Calculated properties

a TiO<sub>2</sub>(112) [I4<sub>1</sub>/amd]/rhombohedral LaAlO<sub>3</sub>(01-12) stack was studied in r2SCAN+rVV10, where its closest atomic contact across the interface equals 1.82 angstrom.
Within r2SCAN meta-GGA, MgIn2Ga6 (P6/mmm) is found to have a formation energy per atom of 0.05 eV/atom.
Sr2AlTe4 (P21/m) was studied in r2SCAN+rVV10, where its DOS at E<sub>F</sub> equals 0.061 per eV per atom.
Within PET-MAD-S 1.6 (machine-learned potential), a Zr-for-Y substitution (3-fold site) in rhombohedral Y<sub>2</sub>PTe (R3m) (on 1 of 14 sublattice sites) is found to have a ΔE<sub>sub</sub> of 1.09 eV.
orthorhombic Mn<sub>5</sub>AgAs<sub>2</sub> (Amm2) was studied in r2SCAN+rVV10, where its formation energy per atom equals -0.20 eV/atom.
Electrons in monoclinic Ba<sub>2</sub>GeTe<sub>2</sub>S<sub>2</sub> (P2<sub>1</sub>/m) was studied in r2SCAN + SOC (remark: The undoped crystal's own electrons and holes change the coefficient by 10 μV/K or more up to 10¹⁸ per cm³ at 900 K, and the second set's often at heavier doping and lower temperature too. Those values hang on the gap, and on giving electrons and holes the same relaxation time. r2SCAN usually makes a gap too narrow. HSE06 gives these bands a gap of 1.49 eV), where its Seebeck coefficient at 900 K and a carrier concentration of 1e+18 cm⁻³ equals -615 μV/K, its Seebeck coefficient at 900 K and a carrier concentration of 1e+19 cm⁻³ equals -428 μV/K, its Seebeck coefficient at 900 K and a carrier concentration of 1e+20 cm⁻³ equals -238 μV/K and its Seebeck coefficient at 900 K and a carrier concentration of 1e+21 cm⁻³ equals -84 μV/K.
alpha-selenious anhydride was studied in HSE06 hybrid DFT, where its calculated E<sub>gap</sub> equals 5.14 eV.
rhombohedral Li<sub>4</sub>Ta<sub>3</sub>NbO<sub>12</sub> (R3) was studied in r2SCAN meta-GGA, where its Ta 5d orbital occupancy per atom equals 2.3, its centre of gravity of the occupied Ta 5d states with respect to the top of the valence band equals -3.38 eV, its Nb 4d orbital occupancy per atom equals 2.5, its centre of gravity of the occupied Nb 4d states with respect to the top of the valence band equals -3.41 eV, its O 2p orbital occupancy per atom equals 5.0 and its centre of gravity of the occupied O 2p states with respect to the top of the valence band equals -1.94 eV.
Within r2SCAN+U, RbMoO2 (R-3m) is found to have a formation energy per atom of -1.84 eV/atom.
Within TPSS, trigonal ScZrTaO<sub>6</sub> (P-31c) is found to have a m<sub>e</sub>* of 1.35 m0.
CaMnSi2O6 (R-3) (-3% uniaxial strain along [11-20], other dimensions held) was studied in DFT (PBEsol), where its lowest optical phonon frequency at Γ (imaginary shown as negative) equals 84.94 cm^-1.
Within r2SCAN+rVV10 with HSE06 band edges, a rhombohedral HgIn(01-12) contact on tetragonal TeO<sub>2</sub>(100) (remark: this method failed a lab check: a barrier's change between two metals on one substrate) is found to have a φ<sub>Bn</sub> of 1.69 eV and a φ<sub>Bp</sub> of 2.44 eV.
Within r2SCAN+U, orthorhombic perovskite lanthanum manganese oxide is found to have a DOS at E<sub>F</sub> of 0.092 per eV per atom.
Within r2SCAN+U shifted to the HSE06 gap, rhombohedral Na<sub>3</sub>Ag<sub>3</sub>CoCl<sub>8</sub> (R-3m) is found to have an E<sub>onset</sub> (direct absorption, α = 1/μm) of 4.01 eV, a calculated absorption onset relative to the band gap of 0.10 eV, an E<sub>onset</sub> (direct absorption, α = 10/μm) of 6.41 eV, a direct-transition absorption coefficient α(589 nm) of 0.00 per μm and an ideal solar cell efficiency for a 0.5 μm thick absorber with direct absorption only of 0.0 %.
Within r2SCAN+rVV10 shifted to the HSE06 gap, monoclinic GaZrBr<sub>5</sub> (C2/c) is found to have a calculated absorption onset relative to the band gap of 0.08 eV, an E<sub>onset</sub> (direct absorption, α = 10/μm) of 3.06 eV, a direct-transition absorption coefficient α(589 nm) of 0.00 per μm and an ideal solar cell efficiency for a 0.5 μm thick absorber with direct absorption only of 8.8 %.
monoclinic Cu<sub>2</sub>CdSiTeSe<sub>3</sub> (Cm) was studied in r2SCAN meta-GGA, where its average volume per atom equals 23.7 Å³ per atom.